Crystal & Space group & Case & Theory & Remark & Result \\
\hline
rhombohedral Cd$_{3}$HgSb$_{4}$As$_{4}$ & R3m, #160 & - & PET-OMat-S (machine-learned potential) & - & highest zone-centre vibration of the computed cell 177.3 cm⁻¹; energy of mixing from HgSbAs and CdSbAs in the R3m structure 11.92 meV/atom \\
tetragonal Cu$_{2}$ZnSiO$_{4}$(112) & I$\bar{4}$2d, #122 & - & r2SCAN meta-GGA & may be polar & surface energy 0.98 J/m² \\
V2Rh3Ir3 & Pm & 193Ir Mössbauer spectrum & r2SCAN meta-GGA & - & mean isomer shift against Ir metal 1.00 mm/s \\
tetragonal LuNiOsSi$_{2}$ & I$\bar{4}$m2, #119 & - & r2SCAN meta-GGA & - & width of hyperbolic range 0.00 eV; mean interband ε2 from 800 to 2500 nm 30 \\